Simulation summary

Task: estimate the r²SCAN result for α-HgS [P3121].
Answer: cell volume 152.1 Å³ and number of formula units Z 3

Task: estimate the r²SCAN result for MoMnIrGe [Imm2] (remark: doubtful).
Answer: unit cell volume (8 atoms) 112.4 Å³ and volume per atom 14.04 Å³